{"formula": "Na2PbGeSe4", "sg": "Cm", "xc": "DFT (r2SCAN)", "mean nearest-neighbour distance of Se [Å]": 2.376}